Simulation summary

When Sc3Ir4P4 [Immm] is calculated with r²SCAN, the energy above the convex hull is 75 meV atom⁻¹, the atomization energy per atom is 6.04 eV per atom, the total DOS at the Fermi energy is 0.32 per eV per atom, the band-structure Sommerfeld coefficient γ_band is 8.4 mJ/(mol K²), the density is 10.27 g/cm³ and the ΔEf with SOC is -1.100 eV per atom. When Pd6Si5 [P21/m] is calculated with r²SCAN, the energy above the convex hull is 26 meV atom⁻¹, the atomization energy per atom is 4.89 eV per atom, the total DOS at the Fermi energy is 0.19 per eV per atom, the band-structure Sommerfeld coefficient γ_band is 5.1 mJ/(mol K²) and the density is 7.86 g/cm³. We ran PBEsol+DMFT on Ti4CO5 [C2/m] and found that its Sommerfeld coefficient is 12.13 mJ/(mol K²). We ran r²SCAN on LaYIn6 [P-6m2] and found that its energy above the convex hull is 39 meV atom⁻¹, its atomization energy per atom is 3.33 eV per atom, its total DOS at the Fermi energy is 0.36 per eV per atom, its band-structure Sommerfeld coefficient γ_band is 6.72 mJ/(mol K²) and its density is 7.34 g/cm³. When Y7IrS5 [Cmc2_1] is calculated with r²SCAN, the energy above the convex hull is 2 meV atom⁻¹, the atomization energy per atom is 5.82 eV per atom, the total DOS at the Fermi energy is 0.38 per eV per atom, the band-structure Sommerfeld coefficient γ_band is 11.6 mJ/(mol K²), the density is 5.52 g/cm³ and the ΔEf with SOC is -1.918 eV per atom. When a (100) film of Ta2WB2 (about 12 Å thick (on the ordered crystal's own axes), with Ti for the outermost Ta) is calculated with PBEsol+DMFT, the Sommerfeld coefficient is 6.960 mJ/(mol K²). When inverse Heusler Ti2CoGa is calculated with PBEsol+DMFT, the Sommerfeld coefficient is 42.92 mJ/(mol K²). We ran r²SCAN on CoCrTe6 [R-3] and found that its energy above the convex hull is 138 meV atom⁻¹, its atomization energy per atom is 2.80 eV per atom, its total DOS at the Fermi energy is 0.37 per eV per atom, its band-structure Sommerfeld coefficient γ_band is 6.96 mJ/(mol K²), its density is 7.15 g/cm³ and its ΔEf with SOC is -0.072 eV per atom.